Calculated properties

DFT (PBEsol) run on Pb₂CdS₂Se [Cm, No. 8], (001) plane strained biaxially by +1% (remark: doubtful) finished: average electronic part of the relative permittivity = 14.00, directionally averaged long-wavelength refractive index = 3.742